Simulation summary

K2Np2Se5 (space group Cmce, no. 64) by r2SCAN+rVV10 -> volume 27.7 Å3/atom
ZrSiSe(001) deposited on Cs2S(100) by r2SCAN+rVV10 (remark: this method failed a lab check: work of separation) -> separation work 0.38 J/m²
PbFe2(SeO3)4 (space group P1) by r2SCAN+U -> me* 31.00 m_0
amorphous Al20La20O60, tantalum atom occupying a lanthanum site, mean value for the sites sampled by HSE06 hybrid DFT (remark: this method missed its lab check; a learned potential made the glass; only 3 of 6 sites gave a value) -> vertical level position in the gap measured from EV, charge change +2 to +1 5.06 eV, vertical transition level (+2 → +1), depth below the conduction band minimum 0.21 eV, vertical level position in the gap measured from EV, charge change +1 to 0 5.41 eV, vertical transition level (+1 → 0), depth below the conduction band minimum -0.14 eV
Sb2S3 (space group P21/c) by r2SCAN+rVV10 -> second-order elastic constant C44 11.4 GPa, second-order elastic constant C55 23.5 GPa, second-order elastic constant C66 8.3 GPa, second-order elastic constant C15 -0.1 GPa, second-order elastic constant C25 1.0 GPa, second-order elastic constant C35 -0.1 GPa
TaTe2 (space group R-3m, no. 166) by r2SCAN+rVV10 -> L* (CIELAB colour) 62, a* 6, CIELAB b* (+ yellow, − blue) 4, C*ab 7
S6Sn3Y (space group P2_1/m, no. 11) by HSE06 hybrid DFT -> computed Eg (with SOC) 0.00 eV
Hf3MnN (space group Cmcm, no. 63) by r2SCAN meta-GGA -> second-order elastic constant C11 295 GPa, second-order elastic constant C12 92.7 GPa, second-order elastic constant C13 61.7 GPa, second-order elastic constant C22 229 GPa, second-order elastic constant C23 89.3 GPa, second-order elastic constant C33 223 GPa
monolayer α-In2Se3 (octahedral In down)/Os(0001) interface by r2SCAN+rVV10 (remark: the sheet didn't stay whole) -> unrelaxed interfacial cleavage energy 2.359 J/m², interfacial spacing 2.207 Å, contact work function 5.511 eV, vacuum level shift on adding the 2D layer -1.270 eV
TiHfCr4 (space group F-43m) by HSE06 hybrid DFT -> lowest optical phonon frequency at Γ (imaginary shown as negative) 184.2 cm⁻¹
ordered Mg0.5Zn2.5Ni2 (space group P4/mmm, no. 123) by r2SCAN meta-GGA -> nearest-neighbour Ni–Zn distance 2.47 Å, nearest-neighbour Mg–Zn distance 2.82 Å
Cl6MnSc (space group C2, no. 5) by r2SCAN+U+rVV10 -> hull distance 19 meV atom⁻¹, ρ 2.66 g/cc
AgCuO4V (space group Pnma, no. 62) by r2SCAN shifted to the HSE06 gap -> zero-frequency electronic refractive index 2.27, high-frequency dielectric constant 5.14, n(589 nm) 2.38, birefringence in the long-wavelength limit 0.138, birefringence value (Δn) at λ = 589 nm 0.207, reciprocal dispersive power 12
CsF3Ge (space group R3c, no. 161) by LAK -> computed bandgap energy 4.62 eV
Si(111)–Hf5Sn3 interface by r2SCAN with HSE06 band edges (remark: this method failed its lab check) -> barrier height ΦBn 0.43 eV, barrier height ΦBp 0.69 eV
Na2O4Se (space group Fddd, no. 70), at a temperature of 300 K by r2SCAN meta-GGA -> phonon thermal conductivity 1.8 W/(m K), lattice thermal conductivity without isotope scattering 1.8 W/(m K), phonon thermal diffusivity Dph 0.75 mm²/s, constant-volume volumetric heat capacity ρc_v 2.33 MJ/(m³ K)
Cs2OsP2 (space group Ibam) by r2SCAN+rVV10 -> imaginary part of the interband dielectric function at 0.5 eV 2.8, imaginary part of the interband dielectric function at 0.75 eV 1.4, imaginary part of the interband dielectric function at 1 eV 1.7, imaginary part of the interband dielectric function at 1.25 eV 1.7, imaginary part of the interband dielectric function at 1.5 eV 2.0, imaginary part of the interband dielectric function at 2 eV 1.9
Au3PdSn6(11-20) slab (space group P3m1, no. 156), slab thickness = 9.0 Å by HSE06 hybrid DFT (remark: doubtful) -> near-Fermi-level density of states (DOS, window half-width ≈ 0.2 eV) 0.286 states/eV per atom
Ga2SnTe (space group I-42d), (110) surface, ending in half a plane of Ga2SnTe over Ga2SnTe and Ga2SnTe, from the bulk band edges by HSE06 hybrid DFT -> conduction band minimum below the vacuum level 4.07 eV
Ni2O8SrV2 (space group I4_1cd, no. 110) by r2SCAN+U and HSE06 (remark: signs depend on the cell's orientation) -> piezoelectric stress coefficient e15 -0.24 C/m2, piezoelectric stress coefficient e31 -0.25 C/m2, piezoelectric stress coefficient e33 -0.76 C/m2
MnP-type FeS (space group Pnma, no. 62) by r2SCAN+rVV10 -> ρ 5.05 g/cc, E_hull (compound itself excluded from the hull) 29 meV atom⁻¹, cohesive energy 4.50 eV/atom; vs observed: FeS (NiAs type, P63/mmc): cohesive energy = 4.14 eV per atom; FeS (troilite, P-62c): density = 4.7 g/cm³ (specific gravity of mineral)
Co34Fe29B24Ta13 glass by r2SCAN meta-GGA (remark: a learned potential made the glass) -> mass density 9.681 g/cc, mean coordination 11.97, mean bond length 2.471 Å, energy of formation -0.044 eV/atom
Co3Cu4Ni2Pd (space group P4/mmm, no. 123), double counting: fixed, bands: pbesol, kelvin: 600 by PBEsol+DMFT at 600 K with a fixed double counting, paramagnetic -> DMFT spectral gap in the paramagnetic state 0.0 eV, effective mass enhancement from dynamical mean-field theory 2.20, Sommerfeld coefficient γ per formula unit from DMFT 73.7 mJ/(mol K²), largest persistent on-site moment along one axis in the paramagnetic DMFT solution 0.90 μB, largest unscreened (instantaneous) local moment along one axis within DMFT 1.66 μB
B2CaO6Si (space group R-3, no. 148), silicon-on-boron antisite defect by r2SCAN with HSE06 band edges -> (+1/-1) thermodynamic transition level above the valence band edge 5.84 eV, (+1/-1) thermodynamic transition level below the conduction band edge 2.01 eV
Al5Ba3 (space group P6_3/mmc, no. 194) by r2SCAN meta-GGA -> net spin moment 0.00 μ_B/atom
Ir3Nb2Ru (space group Cmmm, no. 65) by r2SCAN meta-GGA -> second-order elastic constant C11 464 GPa, second-order elastic constant C12 225 GPa, second-order elastic constant C13 221 GPa, second-order elastic constant C22 467 GPa, second-order elastic constant C23 196 GPa, second-order elastic constant C33 505 GPa
F6GaRh (space group R-3, no. 148) by r2SCAN with spin–orbit coupling -> valence-band spin splitting 0.00 meV, valence-band spin-splitting coefficient α 0.00 eV Å, spin-orbit-induced spin splitting in the conduction band 0.00 meV, CB spin-splitting coefficient α 0.00 eV Å
Mn2FeAlO6 (space group P1) by r2SCAN+U shifted to the HSE06 gap -> computed blueshift of the absorption onset from the bandgap 0.04 eV, direct optical absorption onset E_onset at 10 μm⁻¹ 2.49 eV, absorption coefficient at 589 nm from direct transitions 4.0 per μm, theoretical maximum power conversion efficiency of a 0.5 μm thick solar cell from direct absorption 25.5 %
FeGa2Pt4Zn (space group P4/mmm, no. 123) by r2SCAN meta-GGA -> plasma frequency 5.35 eV, RMS Fermi velocity 7.73 ×10⁵ m/s, ρλ 13.9 ×10⁻¹⁶ Ω m², min. plasma freq. 2.93 eV, ωp,max 6.21 eV, resistivity scaling figure of merit ρλ for the best axis 10.6 ×10⁻¹⁶ Ω m²
Pmmn RuB2(110) on I41/amd Mg2NF(101) by r2SCAN+rVV10 (remark: this method failed a lab check: work of separation) -> separation work 1.34 J/m²
CaO6Sc2Ti (space group R3, no. 146), fluorine atom occupying an oxygen lattice site, Wyck. 9b, frac. coords. 0.08 0.71 0.28 by r2SCAN with HSE06 band edges (remark: further charges may be stable) -> zero-phonon line (ZPL) for hole capture at q = 0 4.08 eV, Franck-Condon shift dFC for capture of a hole by a center of charge 0 1.07 eV, average phonon energy for hole capture in charge state 0 72 meV, lower bound on the Huang–Rhys factor S for hole capture in charge state 0 15.0, classical activation barrier to radiationless hole capture at a centre of charge 0 2.10 eV, luminescence band maximum for radiative capture of a hole by the defect with charge 0 3.00 eV
Cl4InNa (space group I-4, no. 82) by G0W0+BSE -> electron–hole binding energy of the lowest direct excitonic state 1.879 eV, EX (lowest bright state) 5.543 eV, refractive index n at 589 nm with electron-hole interaction 1.578